Computed values

r²SCAN run on hexagonal CeRhSn in #189 finished: energy above hull = 0.0 meV/atom, cohesive energy = 5.15 eV/atom, states at Fermi level = 1.43 per eV per atom, unenhanced Sommerfeld coefficient = 10.11 mJ/(mol K²), density = 9.13 g/cm³, formation energy with spin-orbit coupling = -0.931 eV/atom; vs measured: Sommerfeld coefficient 200.1 mJ/(mol K²) (ZrNiAl type, low-temperature saturation value of C/T, non-Fermi-liquid regime)